DFT results

According to DFT-r2SCAN, BaSrAg2Se2F2 (space group P4mm) (at 300 kelvin) has a third-order force as a percentage of the second-order force for classical thermal displacements of 24, a 100 × τ_4ph⁻¹/τ_total⁻¹ for heat-carrying modes of 25 and a 100 × κC/(κP + κC) of 16. At the DFT-r2SCAN level, ErPtSn (space group P-62m) shows a temperature coefficient of resistivity at 300 K of 0.34 % per K, a specific electrical resistance at 77 K of 6.3 micro-ohm cm, an electrical resistivity ρ at 300 K of a 8 nm wire oriented along the most favourable of the three axes of 28 micro-ohm cm, a 300 K current-weighted mean free path of conduction electrons of 11 nm, a Drude relaxation time at 300 K of 17 fs and an electronic contribution to the thermal conductivity at 300 K (Wiedemann–Franz law) of 24 W/mK. According to DFT-r2SCAN, Ca2HfIr4Ge3 (space group P-4m2) has a Vzz(Ca) of 0.50 ×10²¹ V/m², an asymmetry parameter η of the Ca EFG tensor of 0.49, a magnitude of CQ(Ca) of 0.489 MHz, a highest NQR transition frequency for Ca of 0.102 MHz and an asymmetry parameter η of the Hf EFG tensor of 0.00. At the DFT-r2SCAN level, Sc3Rh4P4 (space group Immm) shows a mean imaginary part of the interband dielectric function from 800 to 2500 nm of 21. According to DFT-r2SCAN, WPd12Al3 (space group P4/mmm) has a reflectance (λ = 450 nm) of 61 %, a reflectance (λ = 550 nm) of 61 %, a reflectance (λ = 633 nm) of 65 % and a reflectance (λ = 650 nm) of 65 %. According to HSEsol+SOC, BaCuSn (space group P6_3/mmc) has a calculated band gap of 0.00 eV. At the DFT-r2SCAN level, Li4P2S6 (space group P-3m1) shows a high-frequency edge of the phonon DOS of 612 cm^-1, a centroid of the phonon DOS of 270 cm^-1, a first-moment Debye temperature of 518 K, a largest gap in the vibrational density of states (VDOS) of 74 cm^-1, a vibrational zero-point energy of 50.3 meV atom⁻¹ and a specific heat capacity at constant volume cV (T = 298 K) of 0.904 J/(g K). At the DFT-r2SCAN level, NaY3SiS7 (space group P6_3) (remark: without LO-TO splitting) shows a maximum zone-center phonon frequency (no LO-TO splitting) of 551 cm^-1. At the DFT-HSE06 level, Na2MgPdH6 (space group P4/mmm) shows a calculated band gap of 0.00 eV. At the DFT-r2SCAN level, TlCr5S8 (space group C2/m) shows a C44 of 38.7 GPa, a C55 of 35.3 GPa, a C66 of 39.8 GPa, a C15 of 5.1 GPa, a C25 of 8.3 GPa and a C35 of 15.8 GPa. According to DFT-r2SCAN, CaRuIrSi2 (space group I-4m2) has a C11 of 277 GPa, a C12 of 105 GPa, a C13 of 80.7 GPa, a C33 of 189 GPa, a C44 of 74.8 GPa and a C66 of 130 GPa. At the DFT-PBEsol level, Fe6GaTl (space group P4/mmm) (remark: without LO-TO splitting) shows a maximum zone-center phonon frequency (no LO-TO splitting) of 282 cm^-1. According to r2SCAN+rVV10, the cubic zinc sulfide (110)/gadolinium oxide (110) interface has a work of separation of 1.46 J/m2, a minimum distance across the interface d_min of 1.93 angstrom and an interface dipole potential step ΔV of 2.66 eV. At the DFT (LDA) level, TeAsBr (space group P2_1/m) (remark: doubtful: it includes the strain energy of another functional's geometry) shows a structural energy difference relative to the C2/m form of -8.30 meV atom⁻¹. According to r2SCAN+rVV10 with HSE06 band edges, a Ti2AlN(0001)/CaZn2As2(0001) Schottky contact (remark: this method failed a lab check: a barrier's change between two metals on one substrate) has an n-type Schottky barrier of 0.538 eV and a p-type Schottky barrier of 0.676 eV. At the DFT-HSE06 level, a P-on-Ge antisite (P_Ge) in Sr2AlGeP (space group P2_1/m) shows a (+1/0) defect level above the top of the valence band of 0.67 eV and a (+1/0) defect level below the bottom of the conduction band of 0.02 eV. At the DFT-r2SCAN level, Zr2AlB2 (space group Cmmm) shows an enthalpy of formation of -0.78 eV per atom. According to DFT-HSE06, GdYCu2O4 (space group R-3m) has a calculated direct gap Eg^dir of 4.00 eV and a bandgap calculated with spin–orbit coupling (SOC) of 3.87 eV. At the SOGGA level, Ca3Zn2As4 (space group C2/m) shows a calculated band gap of 0.00 eV. At the r2SCAN+rVV10 level, the LaZn(100)/tantalum(V) nitride (110) interface shows a minimum distance across the interface d_min of 2.40 angstrom and an interface dipole potential step ΔV of -1.31 eV. According to DFT-r2SCAN, HfNbFe2 (space group Fm-3m) has a Drude plasma frequency of 3.81 eV, a Fermi velocity vF (rms) of 3.61 ×10⁵ m/s and a bulk resistivity × electron mean free path of 12.9 ×10⁻¹⁶ Ω m². At the DFT-r2SCAN level, K2LiNbO4 (space group P2_1/c) shows a magnitude of CQ(Nb) of 41.1 MHz and a highest NQR transition frequency for Nb of 6.70 MHz. According to r2SCAN+U, Ti2VO4 (space group C2/c) has a maximum local magnetic moment of 2.12 μB and a saturation magnetisation μ_0M_s of 0.00 T. According to HSE06+D3, Na2SiOS2 (space group Cmc2_1) has a magnetization M of 0.00 μB per atom. According to DFT-HSE06, CsSnFBr2 (space group P21/m) (at 3 GPa) has a calculated lowest direct bandgap of 3.661 eV. At the DFT-HSE06 level, HfPt7 (space group Fm-3m) shows a calculated band gap of 0.00 eV. At the r2SCAN+rVV10 level, Ba4Fe2S4I5 (space group I4/m) (at 300 K) shows a heat-carrier mean free path (median) of 7.9 nm, a median phonon group velocity (heat-carrying modes) of 1.6 km/s and a median phonon lifetime (heat-carrying modes) of 6.4 ps. According to DFT-r2SCAN, BaAgGa3 (space group I4mm) has a modulus of rigidity (G) of 28.5 GPa, a Young's modulus E of 72.8 GPa, a Poisson's coefficient ν of 0.28, a calculated density of 6.57 g/cm³, a modulus of hydrostatic compression of 54.1 GPa and a universal anisotropic index of 0.41. At the DFT-r2SCAN level, Ag6Au5Sn (space group Immm) shows an interband ε2 at 0.5 eV of 116, an interband ε2 at 0.75 eV of 48, an interband ε2 at 1 eV of 26, an interband ε2 at 1.25 eV of 19, an interband ε2 at 1.5 eV of 15 and an interband ε2 at 2 eV of 7.8. At the DFT-r2SCAN level, V2AlN (space group P6_3/mmc) shows an enthalpy of formation of -0.90 eV per atom. At the DFT-r2SCAN level, LiZn2AlSe4(110) (space group I-42m) shows a surface energy γ of 0.48 J/m2. According to DFT-r2SCAN, CaScCu4 (space group F-43m) has an average Bader charge of Ca of 1.27 e, an average Bader charge of Sc of 1.45 e and an average Bader charge of Cu of -0.68 e.